{"formula": "MgV3O4", "sg": "P4/mmm", "xc": "r2SCAN+U", "formation energy [eV/atom]": -2.34}